{"formula": "In2CaS4", "sg": "Cccm", "xc": "r2SCAN", "mean Ca on-site force constant [N/m]": 44, "mean In on-site force constant [N/m]": 162, "mean S on-site force constant [N/m]": 115}
{"formula": "AgPtLa4", "sg": "F-43m", "xc": "r2SCAN", "computed band gap including spin-orbit coupling [eV]": 0.00}
{"formula": "amorphous Co73Zr15Ni12", "xc": "r2SCAN", "remark": "a learned potential made the glass; some cells are partly ordered", "harmonic c_V at 100 K [J/g·K]": 0.229, "harmonic c_V at 150 K [J/g·K]": 0.300, "harmonic c_V at 200 K [J/g·K]": 0.335, "harmonic c_V at 250 K [J/g·K]": 0.353, "harmonic c_V at 300 K [J/g·K]": 0.364, "harmonic c_V at 400 K [J/g·K]": 0.375}
{"formula": "Mo8Ta", "sg": "I4/mmm", "xc": "r2SCAN", "electronic DOS in a window of about ±0.2 eV centered on the Fermi energy [states/eV per atom]": 0.519}